DFT results

NiRu₂Ir₂ in C2/c, monoclinic by r²SCAN -> states at the Fermi level 1.05 per eV per atom